First-principles data

| compound | symmetry | method | result |
|---|---|---|---|
| AlB2 (aluminum diboride) | P6/mmm | OFR2 | cell volume 25.64 Å³; number of formula units Z 1 |
| Pd2SrZn | R-3m | GGA-PBEsol | cell volume (hexagonal axes) 253.6 Å³; number of formula units Z 3 |
| Cs3InS3 | C2/m | r²SCAN+rVV10 | unit cell volume 1028 Å³; number of atoms in the cell 28; volume per atom 36.72 Å³ |
| PdTe2 (palladium ditelluride) | Pnma | r²SCAN+rVV10 | cell volume (12 atoms) 298.4 Å³ |
| FLi4N | R-3m | HSE | cell volume (hexagonal axes) 177.5 Å³; number of atoms in the cell 18 |
| Sm6O6TeS2 | P-31m | GGA-PBEsol | unit cell volume 268.7 Å³; number of atoms in the cell 15 |
| O6PtSnSr2 | Fm-3m | r²SCAN | unit cell volume 519.4 Å³; number of formula units Z 4; volume per atom 12.99 Å³ |
| Cr3PdN | Pm-3m | r²SCAN | unit cell volume (Z = 1) 55.12 Å³; volume per atom 11.02 Å³ |
| Ga20O40PdSn4 | C2/m | r²SCANh | volume of the conventional unit cell 1479 Å³; number of atoms in the cell 130 |
| IrSbS | Pca21 | r²SCAN | unit cell volume (12 atoms) 224.1 Å³ |
| Si3Y4 | I-43d | r²SCAN | unit-cell volume (Z = 4) 680.1 Å³ |
| LaO6Sn2Ta | R-3 | SevenNet-l3i5 (machine-learned potential) | volume of the conventional unit cell (hexagonal axes, 30 atoms) 481.5 Å³ |
| Ni3Si2Zr | C2/m | GGA-PBEsol | volume of the unit cell (Z = 6) 462.4 Å³; volume per atom 12.84 Å³ |
| CaDy2Te4 | C2/m | r²SCAN | unit cell volume 491.0 Å³; number of formula units Z 2 |
| Sr2MgS3 | Pnma | r²SCAN | unit cell volume 591.6 Å³; number of formula units Z 4 |
| InGa2AlAs4 | P-4m2 | GFN1-xTB (tight binding) | unit cell volume (8 atoms) 190.8 Å³ |
| CuNi2O5Pt | P2/m | r²SCAN+U | unit-cell volume (Z = 4) 386.3 Å³ |
| BiS3Sb | R3m | PET-MAD-S 1.6+D3(BJ) (machine-learned potential) | unit cell volume (hexagonal axes) 374.6 Å³; number of atoms in the cell 15 |
| CsCuS3Zr | Cmcm | r²SCAN+D3 | conventional cell volume (Z = 4) 565.4 Å³; volume per atom 23.56 Å³ |
| Cd3HgIn8Se16 | P-4 | r²SCAN+rVV10 | cell volume 800.0 Å³; number of atoms in the cell 28 |
| Ga2NP | R3m | LDA | unit-cell volume (hexagonal axes) 367.1 Å³; number of atoms in the cell 24 |
| EuO6PbTi2 | I-42m | MACE-MPA-0 (machine-learned potential) | unit cell volume 247.9 Å³; number of atoms in the cell 20 |
| LuTaO4 (lutetium tantalate) | Cmcm | r²SCAN+D3(BJ)-ATM | unit-cell volume (Z = 4) 369.5 Å³ |
| Al4Fe5Ga | P4/mmm | GGA-PBEsol | volume of the conventional unit cell 115.5 Å³; number of formula units Z 1; volume per atom 11.55 Å³ |
| B2 AgMg | - | GGA-PBE | unit cell volume (Z = 1) 37.09 Å³ |
| full-Heusler AuBa2Sb | - | r²SCAN+rVV10 | volume of the unit cell 551.0 Å³; number of atoms in the cell 16 |
| Mn3Co4Al | I4/mmm | r²SCAN | unit-cell volume (16 atoms) 182.2 Å³; volume per atom 11.39 Å³ |
| B3GeNa | R-3m | r²SCAN | unit cell volume (hexagonal axes) 370.2 Å³; number of formula units Z 6; volume per atom 12.34 Å³ |
| SiSn | Pmm2 | PET-MAD-S 1.6 (machine-learned potential) | cell volume V 217.5 Å³; number of atoms in the cell 8 |
| YPdH3 | Cmcm | r²SCAN | cell volume 206.4 Å³; number of formula units Z 4 |
| rock salt lead telluride | Fm-3m | PW91 | cell volume (Z = 4) 280.7 Å³ |
| AuCl2Na | Amm2 | PET-OMAD-S (machine-learned potential) | unit cell volume (Z = 2) 172.3 Å³ |